DFT results

When Ca₂PO₃N (Pnma, orthorhombic) is calculated with r²SCAN, the bulk modulus B is 100 GPa.
When Sr4IrO6 (R-3c) is calculated with r²SCAN, the magnetic moment is 0.09 μB per atom.